Ca$_2$Ni$_6$P$_3$ in P$\bar{6}$2m was studied in r²SCAN, where its shear modulus equals 70.2 GPa, its Young's modulus equals 179 GPa, its Poisson ratio equals 0.27, its density equals 5.67 g/cm³, its hydrostatic bulk modulus equals 130 GPa and its universal anisotropy index equals 0.02. Within r²SCAN, Ti$_3$C$_2$Si in P6$_3$/mmc (at 3 GPa) is found to have a change in volume of -1.489 %.